Calculated properties

Calculations on Pu3Cl7F (Cm) with r2SCAN+rVV10 yield a formation energy of -2.55 eV per atom.